Calculated properties

formula & symmetry & theory & result \\
\hline
Nb$_{4}$KO$_{5}$F & P4/mmm & PBEsol+DMFT at 600 K & magnetic-ion contribution to the states at the poorer edge of the DMFT gap (0 if there is no gap or a wide band sets it) 0.00 % \\
Mn3As & Cmcm & PBEsol+DMFT at 600 K with a fixed double counting & magnetic-ion contribution to the states at the poorer edge of the DMFT gap (0 if there is no gap or a wide band sets it) 0.00 %; mean long-time local moment on manganese in dynamical mean-field theory 3.34 μB \\